DFT results

BaH2 (Fm-3m) | r2SCAN | cell volume V (12 atoms): 254.2 Å³
rock-salt CrN (Fm-3m) | r2SCAN | unit cell volume: 71.04 Å³ | number of formula units Z: 4